When Ni8FeY3 (#166) is calculated with r2SCAN meta-GGA, the shear modulus is 57.5 GPa, the Young's modulus is 152 GPa, the Poisson ratio is 0.32, the density is 7.63 g/cm³, the hydrostatic bulk modulus is 139 GPa and the universal anisotropy index is 0.15.
When YCo2Zn4 (I4/mmm) is calculated with r2SCAN meta-GGA, the shear modulus is 60.2 GPa, the Young's modulus is 153 GPa, the Poisson ratio is 0.27, the density is 7.57 g/cm³, the hydrostatic bulk modulus is 112 GPa and the universal anisotropy index is 0.50.
We ran r2SCAN+rVV10 on PaKCs2S4 (#10) and found that its shear modulus is 17.9 GPa, its Young's modulus is 45.2 GPa, its Poisson ratio is 0.26, its density is 4.32 g/cm³, its hydrostatic bulk modulus is 31.3 GPa and its universal anisotropy index is 0.65.
When Fe3Ca2O8 (#2) is calculated with r2SCAN+U, the shear modulus is 49.3 GPa, the Young's modulus is 131 GPa, the Poisson ratio is 0.32, the density is 4.05 g/cm³, the hydrostatic bulk modulus is 122 GPa and the universal anisotropy index is 0.76.